First-principles data

crystal, space group, case, method, remark, magnetocrystalline anisotropy (positive for an easy axis) [meV/atom], magnetocrystalline anisotropy per volume (positive for an easy axis) [MJ/m³]
Co2 Fe1 N1 Pt1, P4/mmm, ε_biax = +2% in the (001) plane, DFT (PBEsol), doubtful, -0.030, -0.438